{"formula": "CaSrAs2", "sg": "No. 189", "xc": "r2SCAN and r2SCAN+rVV10", "electronic dielectric constant": 7.72, "ε_ionic": 4.06, "index of refraction": 2.78, "Δn": 0.792, "normal-incidence reflectivity from ε∞": 0.221, "clamped-ion polarisability [Å³ per formula unit]": 18.7}
{"formula": "Sn3S4", "sg": "No. 12", "xc": "r2SCAN and r2SCAN+rVV10", "electronic dielectric constant": 13.1, "ε_ionic": 23.6, "index of refraction": 3.63, "Δn": 0.242, "normal-incidence reflectivity from ε∞": 0.322, "clamped-ion polarisability [Å³ per formula unit]": 32.4}
{"formula": "Sn2Mg6Ge", "sg": "No. 164", "xc": "r²SCAN", "electronic dielectric constant": 14.8, "ε_ionic": 7.08, "index of refraction": 3.85, "Δn": 0.012, "normal-incidence reflectivity from ε∞": 0.345, "clamped-ion polarisability [Å³ per formula unit]": 42.9}
{"formula": "MoBiO4", "sg": "No. 30", "xc": "r2SCAN+U and HSE06", "electronic dielectric constant": 6.82, "ε_ionic": 55.1, "index of refraction": 2.61, "Δn": 0.266, "normal-incidence reflectivity from ε∞": 0.199, "clamped-ion polarisability [Å³ per formula unit]": 12.4}